Computed values

HSE06 hybrid DFT predicts that AgInSnTe3Se (space group P1) has a unit cell volume of 236.5 Å³, a number of formula units Z of 1 and a volume per atom of 33.79 Å³. r2SCAN meta-GGA gives monoclinic Sc3Mg3In2 (space group Pm) a unit cell volume (Z = 1) of 178.0 Å³ and a volume per atom of 22.25 Å³. PET-OMAD-S (machine-learned potential) gives rhombohedral In2Ga3P2Sb3 (space group R3m) a unit cell volume (hexagonal axes) of 816.6 Å³ and a number of formula units Z of 3. HSE06 hybrid DFT gives HfCuGa2 (space group Cmcm) a unit cell volume of 255.1 Å³ and a number of atoms in the cell of 16. r2SCAN meta-GGA predicts that Al3PAs2 (space group I-4m2) has a unit cell volume of 264.9 Å³ and a number of atoms in the cell of 12. PET-OMat-S (machine-learned potential) predicts that CdMnTe2 (space group P-3m1) has a unit cell volume of 107.1 Å³, a number of atoms in the cell of 4 and a volume per atom of 26.78 Å³. LAK gives cubic LiInSi (space group F-43m) a unit cell volume (Z = 4) of 250.2 Å³. r2SCAN meta-GGA gives tetragonal Sr2PdAu5Ga2 (space group P4mm) a unit cell volume (10 atoms) of 219.3 Å³. HISS predicts that trigonal Pd2Mg3 (space group P-3m1) has a unit cell volume of 94.58 Å³ and a number of formula units Z of 1. r2SCAN meta-GGA gives AuZn3 (space group Pm-3n) a unit cell volume of 483.8 Å³ and a number of formula units Z of 8. PET-OMat-S (machine-learned potential) gives hexagonal BaLa (space group P-6m2) a unit cell volume of 94.48 Å³ and a number of atoms in the cell of 2. DFT (PBEsol) gives rhombohedral Mg2Hg2ZnS5 (space group R3m) a unit cell volume (hexagonal axes) of 689.0 Å³, a number of formula units Z of 3 and a volume per atom of 22.97 Å³. HSE06+D3 predicts that spinel manganese thiochromite (remark: D3 may have made this false) has a unit cell volume of 1006 Å³ and a number of formula units Z of 8. SevenNet-l3i5 (machine-learned potential) gives orthorhombic CaPbHf2O6 (space group Amm2) a unit cell volume (20 atoms) of 278.5 Å³ and a volume per atom of 13.92 Å³. DFT (PBE) predicts that trigonal Co2NBr (space group P3m1) (remark: doubtful) has a unit cell volume of 58.67 Å³ and a number of atoms in the cell of 4. HSE06 hybrid DFT gives monoclinic Cd2P3I (space group C2/c) a unit cell volume (Z = 4) of 581.4 Å³. HSE06 hybrid DFT gives orthorhombic Ca2BiInS5 (space group Cmc21) a unit cell volume (36 atoms) of 849.5 Å³. r2SCAN meta-GGA gives tetragonal MgNbAu2 (space group P4/mmm) a unit cell volume of 69.52 Å³, a number of atoms in the cell of 4 and a volume per atom of 17.38 Å³. PET-OMat-S (machine-learned potential) gives trigonal Mn3Ag2Cu (space group P3m1) a unit cell volume (Z = 2) of 176.5 Å³. r2SCAN meta-GGA gives orthorhombic Mg3ZnS4 (space group Pmn21) a unit cell volume of 350.6 Å³ and a number of formula units Z of 2. SevenNet-0+D3(BJ) (machine-learned potential) predicts that cubic CdSc2O4 (space group Fd-3m) has a unit cell volume (Z = 8) of 736.1 Å³. PET-OMAD-S (machine-learned potential) predicts that cubic LaIr2 (space group Fd-3m) has a unit cell volume (24 atoms) of 449.3 Å³ and a volume per atom of 18.72 Å³. DFT (PBEsol) predicts that orthorhombic CaIn2SnBi2 (space group Pmc21) has a unit cell volume of 354.5 Å³ and a number of atoms in the cell of 12. DFT (PBEsol) gives greenockite (cadmium(II) sulfide) a unit cell volume (Z = 2) of 98.47 Å³ and a volume per atom of 24.62 Å³.